Simulation summary

1. bixbyite In2O3 (Ia-3), C on O's site next to Si on In's site: HSE06 (remark: the host may rearrange around C_O–Si_In(+7); C_O–Si_In(+7) may not be converged) net magnetic moment of the defect with charge +7 0 μB
2. hexagonal BN, Mg$_{B}$-C$_{B}$ pair: HSE06 (remark: C_B–Mg_B(-2) has rearranged away from the named sites) net magnetic moment of the defect with charge -2 0 μB
3. C-type Sc$_2$O$_3$, V$_{Sc}$-Al$_{Sc}$ pair: HSE06 net magnetic moment of the defect with charge 0 1 μB, net magnetic moment of the defect with charge -3 0 μB
4. rutile TiO$_2$ (P4$_2$/mnm), V$_{Ti}$ center: HSE06 (remark: sensitive to the host's soft mode; the host may rearrange around v_Ti(0)) net magnetic moment of the defect with charge 0 2 μB
5. HfZrO4 (Pc), Al on Hf's site next to La on Hf's site, an ordered alloy: HSE06 (remark: the host may rearrange around Al_Hf–La_Hf(0)) net magnetic moment of the defect with charge 0 0 μB
6. wurtzite GaN (P63mc), Li on Ga's site next to Sc on Ga's site: HSE06 (remark: another spin is within 0.1 eV) net magnetic moment of the defect with charge +1 3 μB, net magnetic moment of the defect with charge 0 2 μB
7. monoclinic Ga$_2$O$_3$, Zr$_{Ga}$-C$_{O}$ pair: HSE06 (remark: C_O–Zr_Ga(+4) has rearranged away from the named sites; C_O–Zr_Ga(+4) may not be converged) net magnetic moment of the defect with charge +4 1 μB
8. 3C-SiC (F-43m), B on Si's site next to a vacancy of C: HSE06 net magnetic moment of the defect with charge +1 0 μB
9. alpha-Al$_2$O$_3$, V$_{O}$-Si$_{Al}$ pair: HSE06 (remark: Si_Al–v_O can rearrange into a lower defect) net magnetic moment of the defect with charge +3 0 μB, net magnetic moment of the defect with charge +2 1 μB, net magnetic moment of the defect with charge +1 0 μB, net magnetic moment of the defect with charge -1 0 μB, net magnetic moment of the defect with charge -2 1 μB
10. A-La$_2$O$_3$, Sr$_{La}$ center: HSE06 net magnetic moment of the defect with charge 0 1 μB, net magnetic moment of the defect with charge -1 0 μB
11. monoclinic ZrO2 (P21/c), C on O's site next to interstitial F: HSE06 (remark: C_O–F_i(+2) can rearrange into a lower defect; C_O–F_i can rearrange into a lower defect) net magnetic moment of the defect with charge +2 1 μB
12. fluorite CaF$_2$, H$_{i}$-V$_{Ca}$ pair: HSE06 (remark: v_Ca–H_i(-3) may not be converged) net magnetic moment of the defect with charge -3 0 μB
13. β-Si$_3$N$_4$ (P6$_3$/m), Ti$_{Si}$-Si$_{N}$ pair: HSE06 net magnetic moment of the defect with charge +3 2 μB, net magnetic moment of the defect with charge +1 0 μB, net magnetic moment of the defect with charge 0 1 μB, net magnetic moment of the defect with charge -2 1 μB
14. c-Si, C$_{i}$-Ge$_{Si}$ pair: HSE06 net magnetic moment of the defect with charge +1 1 μB, net magnetic moment of the defect with charge 0 0 μB, net magnetic moment of the defect with charge -1 1 μB
15. α-quartz SiO$_2$ (P3$_2$21), H$_{i}$-C$_{O}$ pair: HSE06 net magnetic moment of the defect with charge +1 0 μB, net magnetic moment of the defect with charge 0 1 μB, net magnetic moment of the defect with charge -1 0 μB
16. rutile SnO2 (P42/mnm), N on O's site: HSE06 (remark: N_O(+5) can rearrange into a lower defect; N_O(+5) may not be converged; the host may rearrange around N_O(+5)) net magnetic moment of the defect with charge +5 0 μB